First-principles data

compound; space group; case; functional; cleavage energy [meV/Å²]; tensile surface stress averaged over directions [N/m]
orpiment (As2S3); P21/c; (010) surface, ending in S over S and As; r2SCAN+rVV10; 20.7; 0.0
CrCu2S4(001) surface; P-42m; outermost layer 2 S, subsurface Cu2Cr; r2SCAN+rVV10; 21.6; 0.0